## GaB4P4Sb in I-4
vdW-DF-cx results
cell volume V (20 atoms): 291.3 Å³
volume per atom: 14.56 Å³

## Cd2Zn3S2Se3 in R3m
PET-OMAD-S (machine-learned potential) results
volume of the conventional unit cell (hexagonal axes): 698.1 Å³
number of atoms in the cell: 30
volume per atom: 23.27 Å³

## Cd3Zn4Te7 in Cm, #8
hybrid DFT (HSE06) results
unit cell volume: 884.2 Å³
number of atoms in the cell: 28
volume per atom: 31.58 Å³

## Cs2Li2OIBr in I4mm, #107
hybrid DFT (HSE06) results
cell volume: 415.5 Å³
number of atoms in the cell: 14

## LaAg2Al2 in I4/mmm, #139
DFT (r2SCAN) results
unit cell volume (10 atoms): 215.1 Å³
volume per atom: 21.51 Å³

## PbZrO3 in Amm2, #38
DFT (r2SCAN) results
unit cell volume: 146.9 Å³
number of formula units Z: 2

## Au8SF6 in R-3, #148
DFT (r2SCAN) results
cell volume V (hexagonal axes): 730.8 Å³
number of formula units Z: 3

## CS2 in P-3m1
rVV10 results
unit cell volume: 44.25 Å³
number of atoms in the cell: 3
volume per atom: 14.75 Å³

## LiAuGe2Cl6 in P1, #1
DFT (r2SCAN) results
cell volume V (10 atoms): 280.8 Å³

## ZrS2 in P21/c, #14
DFT-PBEsol results
conventional cell volume: 238.4 Å³
number of formula units Z: 4

## CsMnP3O9 in P-6c2, #188
PBE+U results
unit cell volume: 439.0 Å³
number of formula units Z: 2
volume per atom: 15.68 Å³

## Co3NiSi8 in Pmmm, #47
PET-OMAD-S (machine-learned potential) results
unit cell volume (Z = 1): 150.7 Å³
volume per atom: 12.56 Å³

## NH4I in Imm2, #44
DFT-PBEsol results
volume of the conventional unit cell: 191.5 Å³
number of atoms in the cell: 12

## Rb2ZrTe3 in P21/c, #14
DFT (r2SCAN) results
unit-cell volume: 956.6 Å³
number of formula units Z: 4

## TaV4Si3 in I4/mcm
DFT (r2SCAN) results
volume of the unit cell (Z = 4): 436.5 Å³
volume per atom: 13.64 Å³

## Hf2TiSiO8 in I-4m2
DFT-PBE results
unit cell volume (24 atoms): 278.0 Å³

## Ba2Mg in I4/mcm, #140
DFT (r2SCAN) results
cell volume V (12 atoms): 637.4 Å³

## LaCoCuSi2 in P4/nmm
DFT-PBEsol results
unit-cell volume (Z = 2): 160.2 Å³

## LaAg5F8 in I-4m2, #119
r²SCANh+SOC results
volume of the conventional unit cell (Z = 2): 427.4 Å³

## Cs2Ac2SeS3 in Pm, #6
DFT (r2SCAN) results
unit cell volume: 289.7 Å³
number of atoms in the cell: 8

## MgBe3Ge4P8 in C2, #5
MACE-MPA-0 (machine-learned potential) results
conventional cell volume (Z = 2): 602.2 Å³

## Mn14CrCo in P4/mmm
MACE-MPA-0 (machine-learned potential) results
conventional cell volume (Z = 1): 180.1 Å³

## Na3MnV2Se6 in C2/m, #12
DFT (r2SCAN) results
volume of the conventional unit cell (24 atoms): 503.5 Å³
volume per atom: 20.98 Å³

## Hf3ZrC in Pm-3m, #221
DFT (r2SCAN) results
conventional cell volume: 95.24 Å³
number of formula units Z: 1

## V3Ru in Pm-3n, #223
mBEEF results
volume of the unit cell: 105.8 Å³
number of atoms in the cell: 8

## WMoO6 in P4cc
CHGNet 0.3.0 (machine-learned potential) results
remark: doubtful
cell volume V (16 atoms): 232.0 Å³

## Gd3NbO7 in Cmcm, #63
r²SCAN+rVV10 results
volume of the conventional unit cell (44 atoms): 594.9 Å³

## Hf2ZrSnS8 in C2/m, #12
r²SCAN+rVV10 results
conventional cell volume (24 atoms): 547.4 Å³

## NpO2F2 in R-3m
rev-vdW-DF2 results
volume of the conventional unit cell (hexagonal axes, Z = 3): 231.7 Å³

## LuPdSi in P63/mmc, #194
DFT-PBEsol results
volume of the unit cell: 105.9 Å³
number of atoms in the cell: 6

## GeNi6Ga in P4/mmm, #123
DFT (r2SCAN) results
cell volume V: 88.44 Å³
number of atoms in the cell: 8

## LiBO2 in P21/c
RPBE results
unit-cell volume (16 atoms): 167.2 Å³
volume per atom: 10.45 Å³